{"compound": "monoclinic MnMoSe4", "space_group": "Cm", "method": "HSE06", "calculated lowest direct bandgap [eV]": 0.25}